Simulation summary

BiTlO3 (Pnma, no. 62) by rev-vdW-DF2 => unit cell volume 300.8 Å³, number of atoms in the cell 20
CaCO3 (P21/c) by DFT-PBEsol => unit cell volume (20 atoms) 193.4 Å³, volume per atom 9.670 Å³
V2BaH6 (P6/mmm, no. 191) by DFT-r2SCAN => volume of the unit cell 97.83 Å³, number of formula units Z 1
Sn5PbS6 (C2/m, no. 12) by DFT-r2SCAN => unit cell volume (Z = 2) 597.3 Å³, volume per atom 24.89 Å³
ThAg2K2S4 (C2/m, no. 12) by DFT-r2SCAN => volume of the conventional unit cell 454.8 Å³, number of atoms in the cell 18
Cd5Se4Te (R3m, no. 160) by vdW-DF3-opt1 => unit-cell volume (hexagonal axes) 891.5 Å³, number of formula units Z 3
MoGeC2 (R3m) by PET-MAD-S 1.6 (machine-learned potential) => cell volume (hexagonal axes, 12 atoms) 149.5 Å³, volume per atom 12.46 Å³
SrSc2Se4O12 (P-1, no. 2) by r²SCANh => cell volume (19 atoms) 286.9 Å³
Sc2LiNaS4 (P3m1, no. 156) by DFT-r2SCAN => volume of the conventional unit cell 308.0 Å³, number of formula units Z 2
HgMgTe2 (I-42d, no. 122) by DFT-HSE06 => conventional cell volume 552.3 Å³, number of formula units Z 4
Au3RuF7 (Imm2) by DFT-PBEsol => unit cell volume (22 atoms) 353.3 Å³
AgPd2Mg3H3 (Pmmm, no. 47) by DFT-r2SCAN => unit cell volume 111.1 Å³, number of atoms in the cell 9
WP2 (C2/m, no. 12) by DFT-r2SCAN => volume of the unit cell (Z = 4) 176.4 Å³
Li3Cu(SO4)2·2H2O (P1, no. 1) by DFT-r2SCAN => volume of the conventional unit cell (Z = 1) 208.4 Å³, volume per atom 10.42 Å³
Na3BO3 (Pnma, no. 62) by DFT-r2SCAN => unit cell volume 330.1 Å³, number of formula units Z 4
Zn6NiCoRh4 (I4/mmm, no. 139) by MACE-MPA-0 (machine-learned potential) => cell volume V 320.0 Å³, number of atoms in the cell 24
SnMg2GeP4 (I-4, no. 82) by DFT-HSE06 => unit cell volume 375.4 Å³, number of formula units Z 2, volume per atom 23.46 Å³
Ti3C2N (Immm, no. 71) by DFT-r2SCAN => volume of the unit cell 118.8 Å³, number of formula units Z 2
BiRhZr (F-43m, no. 216) by DFT-r2SCAN => unit cell volume 262.9 Å³, number of formula units Z 4
BeAgAuGeS4 (I-4) by DFT-HSE06 => cell volume (16 atoms) 314.5 Å³, volume per atom 19.66 Å³
Co8Fe5Mn3 (P4/mmm, no. 123) by DFT-r2SCAN => cell volume V (16 atoms) 184.3 Å³, volume per atom 11.52 Å³
LaPdGeO (P4/nmm) by DFT-r2SCAN => unit-cell volume (Z = 2) 145.1 Å³
PtTiNb2S8 (P3m1) by r²SCAN+D3(BJ)-ATM => unit-cell volume (Z = 1) 234.6 Å³
Sc2Si3Ge (R-3m, no. 166) by DFT-PBEsol => cell volume V (hexagonal axes) 291.6 Å³, number of formula units Z 3